## rhombohedral Ni6PdPt12 (#148)
r2SCAN meta-GGA results
states at the Fermi level per eV per atom of its element (Ni 3d): 1.39
states at the Fermi level per eV per atom of its element (Pd 4d): 0.83
states at the Fermi level per eV per atom of its element (Pt 5d): 0.87

## monoclinic Ba2Al2Si3 (#12)
r2SCAN meta-GGA results
states at the Fermi level per eV per atom of its element (Ba 5d): 0.26
states at the Fermi level per eV per atom of its element (Al 3p): 0.10
states at the Fermi level per eV per atom of its element (Si 3p): 0.60

## monoclinic YAu8In2 (#12)
r2SCAN meta-GGA results
states at the Fermi level per eV per atom of its element (Y 4d): 0.55
states at the Fermi level per eV per atom of its element (Au 5d): 0.075
states at the Fermi level per eV per atom of its element (In 5s): 0.11
states at the Fermi level per eV per atom of its element (In 5p): 0.43

## monoclinic La6Ge2SiTe3 (#12)
r2SCAN+rVV10 results
states at the Fermi level per eV per atom of its element (Te 5p): 0.039